{"compound": "AgCuRuF6", "space_group": "No. 102", "method": "r2SCAN meta-GGA", "electrons per atom (filled shells, F 2p)": 5.6, "band centre from the valence band top (filled shells, F 2p) [eV]": -5.80}
{"compound": "Ir2InSi2", "space_group": "No. 139", "method": "r2SCAN meta-GGA", "electrons per atom (filled shells, Si 3p)": 2.6, "band centre from the Fermi level (filled shells, Si 3p) [eV]": -5.80}
{"compound": "Sr2TmNbO6", "space_group": "No. 44", "method": "r2SCAN meta-GGA", "electrons per atom (filled shells, Tm 5d)": 1.3, "band centre from the valence band top (filled shells, Tm 5d) [eV]": -2.61, "electrons per atom (filled shells, Nb 4d)": 2.5, "band centre from the valence band top (filled shells, Nb 4d) [eV]": -3.58, "electrons per atom (filled shells, O 2p)": 5.0, "band centre from the valence band top (filled shells, O 2p) [eV]": -1.90}
{"compound": "La2IrAuC", "space_group": "No. 123", "method": "r2SCAN meta-GGA", "electrons per atom (filled shells, La 5d)": 2.0, "band centre from the Fermi level (filled shells, La 5d) [eV]": -2.76, "electrons per atom (filled shells, La 4f)": 0.2, "band centre from the Fermi level (filled shells, La 4f) [eV]": -2.34, "electrons per atom (filled shells, Ir 5d)": 7.6, "band centre from the Fermi level (filled shells, Ir 5d) [eV]": -3.11}
{"compound": "BaCaAgAu", "space_group": "Amm2", "method": "r2SCAN meta-GGA", "electrons per atom (filled shells, Ba 5p)": 6.0, "band centre from the Fermi level (filled shells, Ba 5p) [eV]": -14.17, "electrons per atom (filled shells, Ag 4d)": 9.9, "band centre from the Fermi level (filled shells, Ag 4d) [eV]": -5.22, "electrons per atom (filled shells, Au 5d)": 9.8, "band centre from the Fermi level (filled shells, Au 5d) [eV]": -4.59}
{"compound": "CaThCl6", "space_group": "R-3", "method": "r2SCAN+rVV10", "electrons per atom (filled shells, Th 6d)": 2.0, "electrons per atom (filled shells, Th 5f)": 0.6, "band centre from the valence band top (filled shells, Th 5f) [eV]": -0.73, "electrons per atom (filled shells, Cl 3p)": 5.5, "band centre from the valence band top (filled shells, Cl 3p) [eV]": -0.97}
{"compound": "LaMgMnSi2", "space_group": "No. 119", "method": "r2SCAN meta-GGA", "electrons per atom (filled shells, Si 3p)": 3.4, "band centre from the Fermi level (filled shells, Si 3p) [eV]": -2.96}
{"compound": "Sc2CoNiAl4", "space_group": "No. 38", "method": "r2SCAN meta-GGA", "electrons per atom (filled shells, Sc 3d)": 1.8, "band centre from the Fermi level (filled shells, Sc 3d) [eV]": -1.88, "electrons per atom (filled shells, Co 3d)": 8.1, "band centre from the Fermi level (filled shells, Co 3d) [eV]": -1.48, "electrons per atom (filled shells, Ni 3d)": 8.9, "band centre from the Fermi level (filled shells, Ni 3d) [eV]": -2.25}
{"compound": "HfTiMo4", "space_group": "No. 216", "method": "r2SCAN meta-GGA", "electrons per atom (filled shells, Hf 5d)": 2.9, "band centre from the Fermi level (filled shells, Hf 5d) [eV]": -1.76, "electrons per atom (filled shells, Ti 3d)": 2.7, "band centre from the Fermi level (filled shells, Ti 3d) [eV]": -1.32, "electrons per atom (filled shells, Mo 4d)": 5.3, "band centre from the Fermi level (filled shells, Mo 4d) [eV]": -2.41}
{"compound": "C2H8Mn2N2Se2", "space_group": "No. 61", "method": "r2SCAN+rVV10", "electrons per atom (filled shells, C 2p)": 2.9, "band centre from the valence band top (filled shells, C 2p) [eV]": -6.65, "electrons per atom (filled shells, Se 4p)": 5.1, "band centre from the valence band top (filled shells, Se 4p) [eV]": -2.10}
{"compound": "ScAu2Zn", "space_group": "No. 123", "method": "r2SCAN meta-GGA", "electrons per atom (filled shells, Sc 3d)": 1.9, "band centre from the Fermi level (filled shells, Sc 3d) [eV]": -2.63, "electrons per atom (filled shells, Au 5d)": 9.7, "band centre from the Fermi level (filled shells, Au 5d) [eV]": -5.14, "electrons per atom (filled shells, Zn 3d)": 10, "band centre from the Fermi level (filled shells, Zn 3d) [eV]": -7.80}
{"compound": "K2Cu(CO3)(PO4)", "space_group": "No. 2", "method": "r2SCAN meta-GGA", "electrons per atom (filled shells, K 3p)": 6.0, "band centre from the valence band top (filled shells, K 3p) [eV]": -11.41, "electrons per atom (filled shells, Cu 3d)": 9.1, "band centre from the valence band top (filled shells, Cu 3d) [eV]": -2.86, "electrons per atom (filled shells, C 2p)": 1.4, "band centre from the valence band top (filled shells, C 2p) [eV]": -6.80}
{"compound": "ZrCo6Sn6", "space_group": "P6/mmm", "method": "r2SCAN meta-GGA", "electrons per atom (filled shells, Zr 4d)": 3.4, "band centre from the Fermi level (filled shells, Zr 4d) [eV]": -2.36, "electrons per atom (filled shells, Co 3d)": 7.9, "band centre from the Fermi level (filled shells, Co 3d) [eV]": -2.24, "electrons per atom (filled shells, Sn 5s)": 1.4, "band centre from the Fermi level (filled shells, Sn 5s) [eV]": -8.18}
{"compound": "CaZn6Ga6", "space_group": "Immm", "method": "r2SCAN meta-GGA", "electrons per atom (filled shells, Zn 3d)": 10, "band centre from the Fermi level (filled shells, Zn 3d) [eV]": -8.11, "electrons per atom (filled shells, Ga 4s)": 1.5, "band centre from the Fermi level (filled shells, Ga 4s) [eV]": -6.19, "electrons per atom (filled shells, Ga 4p)": 2.7, "band centre from the Fermi level (filled shells, Ga 4p) [eV]": -3.96}
{"compound": "SrCo2Ga", "space_group": "No. 194", "method": "r2SCAN meta-GGA", "electrons per atom (filled shells, Co 3d)": 7.9, "band centre from the Fermi level (filled shells, Co 3d) [eV]": -2.32, "electrons per atom (filled shells, Ga 4s)": 1.4, "band centre from the Fermi level (filled shells, Ga 4s) [eV]": -7.02, "electrons per atom (filled shells, Ga 4p)": 3.0, "band centre from the Fermi level (filled shells, Ga 4p) [eV]": -2.73}
{"compound": "Mg3Rh3Sb", "space_group": "R-3m", "method": "r2SCAN meta-GGA", "electrons per atom (filled shells, Rh 4d)": 8.8, "band centre from the Fermi level (filled shells, Rh 4d) [eV]": -2.72, "electrons per atom (filled shells, Sb 5s)": 1.6, "band centre from the Fermi level (filled shells, Sb 5s) [eV]": -10.90, "electrons per atom (filled shells, Sb 5p)": 3.7, "band centre from the Fermi level (filled shells, Sb 5p) [eV]": -4.61}
{"compound": "Ca2Co2Ge2N", "space_group": "No. 12", "method": "r2SCAN meta-GGA", "electrons per atom (filled shells, N 2p)": 4.4, "band centre from the Fermi level (filled shells, N 2p) [eV]": -4.76}
{"compound": "Y8CuAg2", "space_group": "No. 12", "method": "r2SCAN meta-GGA", "electrons per atom (filled shells, Y 4d)": 2.1, "band centre from the Fermi level (filled shells, Y 4d) [eV]": -1.15, "electrons per atom (filled shells, Cu 3d)": 9.7, "band centre from the Fermi level (filled shells, Cu 3d) [eV]": -3.02, "electrons per atom (filled shells, Ag 4d)": 9.7, "band centre from the Fermi level (filled shells, Ag 4d) [eV]": -5.24}
{"compound": "EuMnNH2", "space_group": "P4/mmm", "method": "r2SCAN meta-GGA", "electrons per atom (filled shells, Eu 5d)": 1.5, "band centre from the Fermi level (filled shells, Eu 5d) [eV]": -4.32, "electrons per atom (filled shells, Eu 4f)": 6.7, "band centre from the Fermi level (filled shells, Eu 4f) [eV]": -0.53, "electrons per atom (filled shells, Mn 3d)": 5.5, "band centre from the Fermi level (filled shells, Mn 3d) [eV]": -3.32}
{"compound": "SrRhGeN", "space_group": "No. 129", "method": "r2SCAN meta-GGA", "electrons per atom (filled shells, Rh 4d)": 8.5, "band centre from the Fermi level (filled shells, Rh 4d) [eV]": -2.79, "electrons per atom (filled shells, Ge 4s)": 1.2, "band centre from the Fermi level (filled shells, Ge 4s) [eV]": -9.49, "electrons per atom (filled shells, Ge 4p)": 2.3, "band centre from the Fermi level (filled shells, Ge 4p) [eV]": -4.06}
{"compound": "PdPt7Bi2Sb2", "space_group": "No. 139", "method": "r2SCAN meta-GGA", "electrons per atom (filled shells, Bi 6p)": 3.0, "band centre from the Fermi level (filled shells, Bi 6p) [eV]": -3.55, "electrons per atom (filled shells, Sb 5s)": 1.7, "band centre from the Fermi level (filled shells, Sb 5s) [eV]": -9.95, "electrons per atom (filled shells, Sb 5p)": 3.1, "band centre from the Fermi level (filled shells, Sb 5p) [eV]": -4.11}
{"compound": "CsLiGa2I8", "space_group": "R-3", "method": "r2SCAN+rVV10", "electrons per atom (filled shells, Cs 5p)": 6.0, "band centre from the valence band top (filled shells, Cs 5p) [eV]": -7.32, "electrons per atom (filled shells, Ga 4s)": 1.1, "band centre from the valence band top (filled shells, Ga 4s) [eV]": -6.74, "electrons per atom (filled shells, Ga 4p)": 1.8, "electrons per atom (filled shells, I 5p)": 5.3}
{"compound": "CuAgAu4", "space_group": "No. 65", "method": "r2SCAN meta-GGA", "electrons per atom (filled shells, Cu 3d)": 9.8, "band centre from the Fermi level (filled shells, Cu 3d) [eV]": -2.33, "electrons per atom (filled shells, Ag 4d)": 9.8, "band centre from the Fermi level (filled shells, Ag 4d) [eV]": -4.76, "electrons per atom (filled shells, Au 5d)": 9.8, "band centre from the Fermi level (filled shells, Au 5d) [eV]": -4.36}
{"compound": "K2NiRh2O6", "space_group": "C2/m", "method": "r2SCAN+U", "electrons per atom (filled shells, K 3p)": 5.9, "band centre from the valence band top (filled shells, K 3p) [eV]": -13.37, "electrons per atom (filled shells, Ni 3d)": 8.2, "band centre from the valence band top (filled shells, Ni 3d) [eV]": -3.28, "electrons per atom (filled shells, Rh 4d)": 7.0, "band centre from the valence band top (filled shells, Rh 4d) [eV]": -3.11}